Formula & Symmetry & Case & Method & Remark & Result \\
\hline
SrFeC2O6 & P-1 & - & r2SCAN+U & - & gap slope with pressure -24.6 meV/GPa; computed gap slope with log volume 2.08 eV; computed least direct gap slope with log volume 2.08 eV; log moment slope with log volume 0.02; hydrostatic bulk modulus 84.3 GPa \\
Sc3Zr2Bi3 & P63/mcm & - & r2SCAN & - & states at Fermi level with spin-orbit coupling 0.46 per eV per atom \\
Sc2BrCl3 & C2/m & - & r2SCAN+rVV10 & - & volume 23.7 Å³/atom \\
thallium nickelate & Pnma & - & r2SCAN+U & - & interband ε2 (3 eV) 4.8; interband ε2 (5 eV) 5.4 \\
ScPd5Pt6 & Immm & - & r2SCAN & - & interband ε2 (0.5 eV) 135; interband ε2 (0.75 eV) 82; interband ε2 (1 eV) 58; interband ε2 (1.25 eV) 47; interband ε2 (1.5 eV) 35; interband ε2 (2 eV) 20 \\
K4NaCsI6 & C2/m & - & r2SCAN & - & formation energy -1.78 eV/atom \\
Co5CuO8 & R-3m & - & r2SCAN+U & - & electron mass (in the ab plane) 1.9 m_e; electron mass (along c) 7.4 m_e \\
Pd6Sc5Ca & Cmmm & - & r2SCAN & - & wavelength (dip in reflectance) 400 nm; reflectance (dip in reflectance) 23 % \\
tristrontium tungstate & R-3 & Sr(i) & HSE06 & further charges may be stable & transition level above valence band (+2/+1) 3.77 eV; transition level below conduction band (+2/+1) 0.96 eV \\
PdCa2K3O6 & C2/m & - & r2SCAN & - & magnetisation 0.066 T; spin polarisation at Fermi level -100 % \\
ZnTl3Rb3F8 & R-3m & - & r2SCAN & - & formation energy -2.40 eV/atom \\
LiRb7O4 & P-43m & - & PBEsol & - & hole mass (harmonic mean over directions) 3.041 m_e; highest zone-centre vibration of the computed cell 310.8 cm⁻¹ \\
GaCuTeSe & I2_12_12_1 & - & r2SCAN+rVV10 shifted to the HSE06 gap & - & refractive index at long wavelengths 3.06; electronic permittivity 9.38; refractive index at 589 nm 3.56; birefringence at long wavelengths 0.031; birefringence at 589 nm 0.041; onset of direct absorption at 1 per μm 1.27 eV \\
MgMn2B2O6 & R3 & - & r2SCAN+U & - & effective density of valence states at 300 K 5.4e+20 per cm³; distance to the next valence band of its spin 0.00 eV; distance to the valence top of the other spin 0.30 eV \\
tin(II) oxysulfate & P-42_1c & Li(i), optimal growth conditions for forming the defect & r2SCAN with HSE06 band edges & - & formation energy with Fermi level at valence band top (charge +1) -0.77 eV \\
SmTiO3 & Pnma & - & r2SCAN+U & - & effective density of valence states at 300 K 9.2e+20 per cm³; distance to the next valence band of its spin 0.00 eV \\